At the DFT (LDA) level, MnTiSb2 [P-3m1] shows a total spin moment of 3.40 μB/formula unit.

According to DFT-r2SCAN, Zr4N [P2/m, no. 10] has a total spin moment of 0.00 μB/formula unit.